Calculated properties

[GGA-PBEsol] MgZnS2 [R3m]: unit cell volume (hexagonal axes) = 250.0 Å³, number of formula units Z = 3
[OFR2] Na2PdSe2 [Cmc21]: conventional cell volume (Z = 4) = 438.0 Å³
[PET-MAD-S 1.6 (machine-learned potential)] TaVO₅ [Cmmm, #65]: cell volume (28 atoms) = 479.1 Å³, volume per atom = 17.11 Å³
[DFT-LDA] ZrAl₂ [P6/mmm, #191]: volume of the unit cell (Z = 1) = 51.73 Å³
[DFT-LDA] AgIn [C2/m, #12]: volume of the conventional unit cell (4 atoms) = 77.95 Å³
[GGA-PBEsol] AuCu3-type ScGa₃: unit cell volume (Z = 1) = 66.37 Å³
[r²SCAN] Fe5Ge3 [Cmcm]: cell volume = 409.3 Å³, number of formula units Z = 4
[r²SCAN] LiSr2NiN2 [Pmmm]: unit-cell volume (6 atoms) = 104.6 Å³, volume per atom = 17.43 Å³
[rev-vdW-DF2] Pb2Bi2Te5 [R3m]: conventional cell volume (hexagonal axes) = 958.4 Å³, number of formula units Z = 3
[r²SCAN] Ba₂ZnZrS₅ [Cmcm, #63]: unit cell volume = 906.5 Å³, number of atoms in the cell = 36, volume per atom = 25.18 Å³
[PET-MAD-S 1.6 (machine-learned potential)] TaNbN₂ [P6̄m2, #187]: volume of the conventional unit cell = 43.29 Å³, number of formula units Z = 1, volume per atom = 10.82 Å³
[WC] SrLaAlO₄ [I4mm, #107]: unit cell volume = 176.5 Å³, number of formula units Z = 2, volume per atom = 12.61 Å³
[r2SCAN+rVV10] CuInSiS4 [I-4]: volume of the unit cell = 299.2 Å³, number of atoms in the cell = 14, volume per atom = 21.37 Å³
[GGA-PBEsol] CdSnSTe [R3m, #160]: unit cell volume (hexagonal axes, Z = 6) = 605.2 Å³
[r2SCAN+U] LaNiB₃O₇ [Cmme, #67]: unit cell volume (Z = 4) = 438.2 Å³
[r²SCAN] LiBeBO₃ [Cc, #9]: volume of the unit cell = 170.6 Å³, number of atoms in the cell = 24, volume per atom = 7.110 Å³
[GGA-PBEsol] ordered AlTe₀.₅S₀.₅ [P4/mmm, #123]: volume of the conventional unit cell (4 atoms) = 83.94 Å³
[r²SCAN] CeTh₄O₁₀ [R3̄m, #166]: unit cell volume (hexagonal axes, 45 atoms) = 648.5 Å³, volume per atom = 14.41 Å³
[GGA-PBEsol] Mg₃Al₃Si₂TaO₁₄ [P321, #150]: unit cell volume (Z = 1) = 243.1 Å³, volume per atom = 10.57 Å³
[EAM (force field)] Fe₂CoNi₃ [P3̄m1, #164]: cell volume (Z = 1) = 66.94 Å³
[r²SCAN] Eu₄MgIn₃ [R3̄m, #166]: volume of the unit cell (hexagonal axes) = 742.6 Å³, number of atoms in the cell = 24
[HSE] Ti₂MnRh₂AuAl₂ [P4̄m2, #115]: unit cell volume = 112.5 Å³, number of formula units Z = 1
[r2SCAN+rVV10] Na₄TlCl₅ [Cmcm, #63]: volume of the unit cell (40 atoms) = 942.0 Å³
[r2SCAN+rVV10] Na₂SbBr₄ [I4/mmm, #139]: cell volume V = 412.4 Å³, number of formula units Z = 2